First-principles data

formula; symmetry; theory; remark; result
BiS2; No. 12; r²SCAN+rVV10; -; magnetic moment 0.00 μB/formula unit
Zr5Al4; P63/mcm; r2SCAN; -; magnetic moment 0.00 μB/formula unit
cubic Laves phase GdFe2; -; rev-vdW-DF2; -; total magnetization per formula unit 3.9 μ_B
rhombohedral CrCl3; R-3; vdW-DF-cx; -; total magnetic moment per formula unit 3.0 μB
NaLi3TiTeSe3; No. 4; r²SCAN+rVV10; -; magnetic moment 0.00 μB per formula unit
ScHfW3C5; P3m1; r2SCAN; -; total magnetic moment 0.00 μB/formula unit
Ti5Cd4C3; R-3m; r2SCAN; -; net moment 0.00 μB/formula unit
zeta-MnZn13; -; LDA (VWN); other calculations of this phase find no net moment; net moment per formula unit 1.03 μB
YPt; No. 194; r2SCAN; -; total spin moment 0.00 μB/formula unit
Sn2SiSF6; No. 1; r²SCAN+rVV10; -; net moment per formula unit 0.00 μB
ZrMnPt2; No. 47; r2SCAN; not the ground state; magnetic moment 0.00 μB/formula unit
MnCo3Al2; No. 123; r2SCAN; other calculations of this phase find no net moment; total magnetic moment 4.68 μB per formula unit
La6CoIn2; No. 189; r2SCAN; -; total magnetization per formula unit 0.00 μ_B
RuCl2F; Immm; r²SCAN+rVV10; -; total spin moment 1.0 μB per formula unit
Ba3ScTi2O9; P-3m1; PBEsol; -; total magnetic moment 0.54 μB per formula unit
LaRuAsH; No. 129; r2SCAN; -; total spin moment per formula unit 0.00 μB
EuMg; No. 221; PBE; -; total magnetic moment per formula unit 0.00 μB
AcCuBi2; No. 129; PBEsol; -; net moment 0.00 μB/formula unit
MnPt2Sn4; No. 166; r2SCAN; -; magnetic moment 0.00 μB per formula unit
Mg4CoNiO6; C2/m; r2SCAN; another spin order may be lower; net moment 5.00 μB/formula unit
K2MgGeTe4; No. 121; r²SCAN+rVV10; -; net moment 0.00 μB/formula unit
Fe5Cu2Ni; No. 166; r2SCAN; another spin order may be lower; magnetic moment per formula unit 15.01 μB
Au5In; No. 155; r2SCAN; -; magnetic moment 0.00 μB per formula unit
Mg5Fe2O8; No. 164; r2SCAN; -; net moment per formula unit 0.00 μB
Tl2CaMn2Te4; C2/m; HSE06; -; total spin moment 0.00 μB/formula unit
V8Ga; R-3; r2SCAN; -; magnetic moment per formula unit 1.83 μB
B20 MnSi; P213; PBEsol; -; magnetic moment per formula unit 0.90 μB
Suzuki-phase Na6MnBr8; -; r²SCAN+U+rVV10; -; magnetic moment per formula unit 0.00 μB
β-FeSO4; -; PBE+U; in its own antiferromagnetic order; total magnetization 0.00 μB per formula unit
Sm2VO4(PO4); No. 119; r2SCAN; 4f moments left out; net magnetic moment 0.00 μB per formula unit
Hf2VTiN4; Pmm2; mBEEF; another spin order may be lower; total magnetic moment 1.79 μB per formula unit
FeNi5; No. 189; PBEsol; another spin order may be lower; magnetic moment per formula unit 5.69 μB